Simulation summary

According to r2SCAN+U, Cl6I2K3U (C2/m) has a calculated smallest direct band-gap energy Eg,dir of 0.89 eV and a calculated Eg^SOC of 0.55 eV.